- Sc2Zn3Al3 in Pm: r2SCAN meta-GGA interband ε2 (3 eV) 14, interband ε2 (5 eV) 11